Calculations on tetragonal In2GaN3 (I-4m2, no. 119) with GGA-PBEsol (remark: without LO-TO splitting) yield a highest phonon wavenumber at q = 0 (without LO–TO splitting) of 608 cm⁻¹.